{"compound": "Ti2ZrPb3O9", "space_group": "Pmm2", "system": "Va_Zr, in the growth that favours it most", "method": "r2SCAN with HSE06 band edges", "remark": "further charges may be stable", "formation energy for E_F in the middle of the band gap [eV]": 0.31}
{"compound": "RbAl(SO4)2", "space_group": "P-3m1", "method": "r2SCAN", "remark": "has imaginary modes", "ion-clamped dielectric constant": 2.26, "optical refractive index": 1.50, "n_max − n_min": 0.007, "sub-bandgap reflectance": 0.041, "electronic polarisability [Å³ per formula unit]": 12.2, "highest polar LO phonon frequency [1/cm]": 1315}